DFT results

Hf3TiP4 [P3m1] was studied in PBEsol, where its cell volume V (8 atoms) equals 135.1 Å³ and its volume per atom equals 16.89 Å³.

Within r2SCAN+D3(BJ), Ba2N [R-3m] is found to have a unit cell volume (hexagonal axes, 9 atoms) of 311.9 Å³.